Simulation summary

| Crystal | Space group | Theory | Computed gap of one spin [eV] |
|---|---|---|---|
| RbMnPaS$_{3}$ | Cmcm, no. 63 | HSE06 hybrid DFT | 3.14 |
| Pu$_{2}$AsON | P3m1, no. 156 | HSE06 hybrid DFT | 1.63 |